compound  space group  case  theory  remark  result
ScTaSi2O8  I-4m2  -  DFT (r2SCAN)  -  electron Fröhlich parameter α_e 3.73; electron polaron binding energy 324 meV; hole Fröhlich coupling constant 3.84; h⁺ polaron binding energy 334 meV; mean polar LO phonon energy 82 meV
indium selenobromide (InSeBr)  P2_1/m  -  r2SCAN+D3(BJ)  -  smallest separation between any indium atom and another atom 2.651 angstrom
HoPdTl  P-62m  -  DFT (r2SCAN)  -  reflectivity (450 nm) 44 %; reflectivity (550 nm) 54 %; reflectivity (633 nm) 50 %; reflectivity (650 nm) 50 %
LaCu2(10-10) [P6/mmm] deposited on InP(110) [F-43m]  -  -  r2SCAN+rVV10  -  closest atomic contact across the interface 2.30 angstrom; interfacial dipole -0.594 eV
CsVO(PO4)  P2_12_12_1  -  r2SCAN+U and HSE06  signs depend on the cell's orientation  piezoelectric strain coefficient d14 -4.0 pC/N; piezoelectric strain coefficient d25 -3.5 pC/N; piezoelectric strain coefficient d36 -2.3 pC/N
KScBr4  C2/c  -  r2SCAN+rVV10  -  electron effective mass along c 8.2 mₑ; b-axis electron effective mass 8.5 mₑ; electron effective mass perpendicular to the bc plane 12 mₑ
Ag2ZnSnTe4  I-42m  -  r2SCAN+rVV10  -  absorption cross section per particle volume (C_abs/V) for a small sphere immersed in water, 400 to 700 nm 6.9 μm²/μm³; absorption cross section per particle volume (C_abs/V) for a small sphere immersed in water, 700 to 1350 nm 3.6 μm²/μm³
C10H12F6NO2P  P-1  -  r2SCAN+rVV10  -  electron effective mass m_e* at 21° to [1−10] 3.4 mₑ; electron effective mass m_e* at 20° to [111] 5.7 mₑ; electron effective mass m_e* at 11° to [01−1] 7.4 mₑ
AgMnF6  P-1  -  r2SCAN+U  without LO-TO splitting  highest optical phonon frequency at Γ 639 cm⁻¹
MgRu3Si2  P4/mmm  -  DFT (r2SCAN)  -  ρλ figure of merit along the worst transport axis 15.2 ×10⁻¹⁶ Ω m²
ScBC  P6_3/mmc  -  DFT (r2SCAN)  -  electronic density of states near the Fermi level (within about 0.2 eV) 0.122 states/eV per atom; free-carrier plasma energy averaged over all directions 4.670 eV; in-plane Drude plasma frequency 4.641 eV; c-axis unscreened plasma energy 4.727 eV; orientation-averaged ρλ product 18.45 10⁻¹⁶ Ω m²; ρλ perpendicular to the c-axis 19.41 10⁻¹⁶ Ω m²
La2Zn2Ge3  Cmcm  -  DFT (r2SCAN)  -  L* value 77; a* coordinate in CIELAB color space 0.00; b* coordinate in CIELAB colour space 1; C* 1
BaRu2O5  P-1  -  DFT (r2SCAN)  -  atomic volume 13.3 Å³/atom
Sc2ZrZn  P4/mmm  -  DFT-PBEsol  -  formation enthalpy -0.20 eV atom⁻¹
Ca2LaNi  P4mm  -  DFT (LDA)  -  electronic density of states near the Fermi level (within about 0.2 eV) 0.970 states/eV per atom; Fermi velocity averaged over the Fermi surface 2.408 10⁵ m/s
Rb2GeOSeS  C2/m  -  r2SCAN+rVV10  -  electron effective mass for density of states calculations 0.42 mₑ; effective density of states in the conduction band at 300 K 6.8e+18 per cm³; energy separation to the next conduction band 1.25 eV; hole effective mass m_h* 1.7 mₑ; m_dh* 1.9 mₑ; effective density of states at the valence band edge at 300 K 6.8e+19 per cm³
BaSb2S4  Cmcm  -  r2SCAN + spin-orbit coupling  -  r2SCAN gap with SOC 0.30 eV
SrBiMnFeO5  P4/nmm  -  DFT (r2SCAN)  -  calculated density 6.86 g/cc; cohesive energy 4.84 eV atom⁻¹
Sc2ZrO  P63/mmc  -  hybrid DFT (HSE06)  -  electronic density of states near the Fermi level (within about 0.4 eV) 0.658 states/eV per atom
Sc4Se3S2  C2/m  -  DFT (r2SCAN)  -  first-neighbor distance r(Sc–S) 2.51 angstrom; first-neighbor distance r(Sc–Se) 2.71 angstrom
C30H22N8O2  P-1  -  r2SCAN+rVV10  -  number of electrons in occupied 2p states per N atom 3.5; centroid of the occupied N 2p PDOS (E_VBM = 0) -3.60 eV
Ga(001) [Cmce] deposited on GaP(110) [F-43m], lattice match 2  -  -  r2SCAN+rVV10  -  closest atomic contact across the interface 2.35 angstrom; interfacial dipole -0.843 eV
Rb2AgNbS4  Fddd  -  r2SCAN+rVV10  -  compression modulus 20 GPa
Al4GeHfO10  Amm2  at 10 GPa  DFT (r2SCAN)  -  atomic volume 10.0 Å³/atom
RbNa2Np3S8  Cm  -  r2SCAN+rVV10  -  saturation magnetisation μ_0M_s 0.23 T
Ag2BeSiS4  I-4  -  AFQMC on cohesion (against r2SCAN)  -  change in cohesive energy on going from DFT to auxiliary-field QMC 0.06 eV atom⁻¹
KPb2MnBr8  P2/m  -  r2SCAN+U+rVV10  -  orbital-resolved DOS at E_F for Pb 6s (eV⁻¹ per Pb atom) 0.25; orbital-resolved DOS at E_F for Pb 6p (eV⁻¹ per Pb atom) 0.023; orbital-resolved DOS at E_F for Mn 3d (eV⁻¹ per Mn atom) 0.31; orbital-resolved DOS at E_F for Br 4p (eV⁻¹ per Br atom) 0.37
PaH  Fm-3m  -  DFT-PBEsol  -  magnetic moment 0.00 μ_B/atom
CoRh2Se4  C2/m  -  SevenNet-l3i5 (machine-learned potential)  -  formation enthalpy -0.34 eV atom⁻¹
Y3AgGeS7  P63  -  DFT (r2SCAN)  -  isochoric specific heat capacity (298 K) 0.406 J/(g K)
Sc2Ni6Ga  C2/m  -  DFT (r2SCAN)  -  atomic volume 13.2 Å³/atom
Ta2NbMo3  R-3m  -  DFT (r2SCAN)  -  length of lattice vector a 5.244 angstrom; unit cell dimension c 13.10 angstrom; calculated density 11.85 g/cc; average nearest-neighbor distance ⟨d_NN⟩ 2.780 angstrom; average distance d_avg from Mo to the 6 nearest atoms 2.634 angstrom